Simulation summary

monoclinic Rb2Ac2NpS6 [C2/m, monoclinic]
functional: r2SCAN+rVV10
4p-projected electron count per Rb site in the occupied bands: 6.0
DOS-weighted average of E − E_VBM over occupied Rb 4p states: -10.40 eV
6d-projected electron count per Ac site in the occupied bands: 1.7
5f-projected electron count per Ac site in the occupied bands: 0.5
DOS-weighted average of E − E_VBM over occupied Ac 5f states: -2.63 eV
6d-projected electron count per Np site in the occupied bands: 2.3

tetragonal BaAg9In4 [I4/mcm, tetragonal]
functional: DFT (r2SCAN)
5p-projected electron count per In site in the occupied bands: 2.6
barycentre of the filled part of the In 5p band referenced to the Fermi energy: -2.67 eV

monoclinic Sm(IO3)3 [P21/c, monoclinic]
functional: DFT (r2SCAN)
5d-projected electron count per Sm site in the occupied bands: 1.2
DOS-weighted average of E − E_VBM over occupied Sm 5d states: -3.18 eV
5p-projected electron count per I site in the occupied bands: 2.2
DOS-weighted average of E − E_VBM over occupied I 5p states: -4.81 eV
2p-projected electron count per O site in the occupied bands: 4.9
DOS-weighted average of E − E_VBM over occupied O 2p states: -2.04 eV

rhombohedral CeMgPN [R-3m, rhombohedral]
functional: DFT (r2SCAN)
2p-projected electron count per N site in the occupied bands: 3.8
DOS-weighted average of E − E_VBM over occupied N 2p states: -1.75 eV

tetragonal Nb3Au [P4/mmm, tetragonal]
functional: DFT (r2SCAN)
4d-projected electron count per Nb site in the occupied bands: 4.3
barycentre of the filled part of the Nb 4d band referenced to the Fermi energy: -1.95 eV
5d-projected electron count per Au site in the occupied bands: 9.5
barycentre of the filled part of the Au 5d band referenced to the Fermi energy: -5.33 eV

trigonal BeTe [P-3m1, trigonal]
functional: r2SCAN+rVV10
5s-projected electron count per Te site in the occupied bands: 1.5
DOS-weighted average of E − E_VBM over occupied Te 5s states: -11.08 eV
5p-projected electron count per Te site in the occupied bands: 4.1
DOS-weighted average of E − E_VBM over occupied Te 5p states: -2.90 eV

monoclinic La2PtGe6 [C2/m, monoclinic]
functional: DFT (r2SCAN)
5d-projected electron count per La site in the occupied bands: 2.2
barycentre of the filled part of the La 5d band referenced to the Fermi energy: -2.74 eV
4f-projected electron count per La site in the occupied bands: 0.2
barycentre of the filled part of the La 4f band referenced to the Fermi energy: -1.93 eV
5d-projected electron count per Pt site in the occupied bands: 8.9
barycentre of the filled part of the Pt 5d band referenced to the Fermi energy: -3.90 eV

orthorhombic La3SnSb [Cmmm, orthorhombic]
functional: r2SCAN+rVV10
5d-projected electron count per La site in the occupied bands: 2.1
barycentre of the filled part of the La 5d band referenced to the Fermi energy: -1.60 eV
4f-projected electron count per La site in the occupied bands: 0.1
barycentre of the filled part of the La 4f band referenced to the Fermi energy: -1.25 eV
5s-projected electron count per Sn site in the occupied bands: 1.3
barycentre of the filled part of the Sn 5s band referenced to the Fermi energy: -6.88 eV